DFT results

Formula  Symmetry  Theory  Lowest zone-centre optic mode frequency (negative when imaginary) [cm⁻¹]
PbSi5Sn2  Cm, #8  LDA  51.27